DFT results

Within rVV10, a nanosheet of monoclinic SSe5Sn2Ta in Cm (2-layer slab) is found to have a work function of 5.46 eV.
Within DFT (r2SCAN), rhombohedral Au4Sc2SnZn in R-3m is found to have a states at the Fermi level of 0.44 per eV per atom.
Within DFT (r2SCAN), a substitutionally disordered alloy of Ru0.375Ta2.625N5 in Cmcm is found to have an energy of formation of -0.98 eV per atom.
Within r2SCANh, cubic Au3NaO4 in Pm-3n is found to have a theoretical band gap of 0.00 eV.
Within DFT (r2SCAN), CrNiIr2 in Pmmm is found to have a reflectance (450 nm) of 65 %, a reflectance (550 nm) of 67 %, a reflectance (633 nm) of 69 % and a reflectance (650 nm) of 69 %.
rhombohedral InRh4Y3 in R-3m was studied in DFT (r2SCAN), where its shear modulus equals 40.8 GPa, its Young's modulus equals 110 GPa, its Poisson ratio equals 0.35, its density equals 8.69 g/cm³, its hydrostatic bulk modulus equals 126 GPa and its universal anisotropy index equals 0.10.
A (10-12) slab of hexagonal HfZr in P-6m2 was studied in DFT (LDA), where its surface energy equals 2.03 J/m².
monoclinic C4Ta2WZr in C2/m was studied in SevenNet-l3i5 (machine-learned potential), where its volume equals 11.6 Å³ per atom.
Within r2SCAN+rVV10, Ba6IrSb2 in P21/c is found to have a nearest neighbours (Ba–Ir) of 2.96 Å and a nearest neighbours (Ba–Sb) of 3.49 Å.
Within r2SCAN with HSE06 band edges, Ge on B's site in NaBH4 in P42/nmc is found to have an emission width at 300 K (hole capture at charge -1) of 0.83 eV.
Within r2SCAN+rVV10, Ga2O3-SiO2-WO3 glass (molar ratio 34.2:40.3:25.5) (remark: a learned potential made the glass; this method failed its lab check; its conductivities tend to be low) is found to have a Allen-Feldman thermal conductivity at 300 K of 0.546 W/(m K) and a thermal diffusivity at 300 K of 0.276 mm²/s.
tetragonal Y2Zn in I4/mcm was studied in DFT (PBEsol), where its density of states within about 0.2 eV of the Fermi level equals 1.745 states/eV per atom, its elastic constant C11 equals 53.47 GPa, its elastic constant C12 equals 60.34 GPa, its elastic constant C13 equals 43.81 GPa, its elastic constant C33 equals 78.58 GPa and its elastic constant C44 equals 2.65 GPa.
monoclinic Ga7N8Sc in Cm (at 300 kelvin) was studied in DFT (r2SCAN), where its frequency below which heat is carried (50%) equals 91 cm-1 and its frequency below which heat is carried (90%) equals 195 cm-1.
monoclinic Ag2PtSr5 in C2/c was studied in DFT (r2SCAN), where its mean Bader charge (Sr) equals 1.19 e, its mean Bader charge (Pt) equals -2.12 e and its mean Bader charge (Ag) equals -1.91 e.
An oxygen interstitial in monoclinic palladium selenite in C2/m (atomic chemical potentials pinned by the products of host decomposition) was studied in r2SCAN+rVV10 with HSE06 band edges (remark: further charges may be stable), where its formation energy with Fermi level at valence band top (charge +1) equals 1.52 eV, its formation energy with Fermi level at valence band top (charge 0) equals 2.19 eV and its formation energy with Fermi level at valence band top (charge -1) equals 4.28 eV.
Within r2SCAN+rVV10, tetragonal AuSb5Sn4 in I4/mmm is found to have a bulk modulus of 65 GPa.
Within DFT (r2SCAN), tetragonal AsPd4Sn3Sr2 in P-4m2 is found to have a reflectance (450 nm) of 37 %, a reflectance (550 nm) of 61 %, a reflectance (633 nm) of 69 % and a reflectance (650 nm) of 69 %.
A (100) slab of monoclinic Ba3O13V4 in C2/c (top layer Ba, then 2 O, from the bulk band edges) was studied in DFT (r2SCAN), where its surface ionization energy equals 5.88 eV.
Y4CuTe3 in Cmmm was studied in DFT (r2SCAN), where its shear modulus equals 29 GPa and its Young's modulus equals 75 GPa.
Within r2SCAN+rVV10, amorphous Zn66W18Mg9Ga7 oxide (remark: a learned potential made the glass; this method failed its lab check; its conductivities tend to be low) is found to have a Allen-Feldman thermal conductivity at 300 K of 0.663 W/(m K) and a thermal diffusivity at 300 K of 0.262 mm²/s.
Within r2SCAN+rVV10, rhombohedral Au3Ni3Te8 in R-3m is found to have an electrons per atom (filled shells, Ni 3d) of 8.8, a band centre from the Fermi level (filled shells, Ni 3d) of -2.55 eV, an electrons per atom (filled shells, Au 5d) of 9.6, a band centre from the Fermi level (filled shells, Au 5d) of -4.91 eV, an electrons per atom (filled shells, Te 5s) of 1.9 and a band centre from the Fermi level (filled shells, Te 5s) of -11.96 eV.
Within r2SCAN+U, orthorhombic NaO5V2 in Pmmn is found to have a hole mass (along a) of 2.8 m_e and a hole mass (along b) of 8.0 m_e.
HfCo4Si2 in P42/mnm (elements: metals) was studied in DFT (r2SCAN), where its energy of the cheapest swap of two unlike atoms equals 1.39 eV.
Within r2SCAN+rVV10, a (0001) slab of 1T-tin diselenide in P-3m1 (top layer Se, then Sn) is found to have a cleavage energy of 17.8 meV/Å² and a tensile surface stress averaged over directions of 0.1 N/m.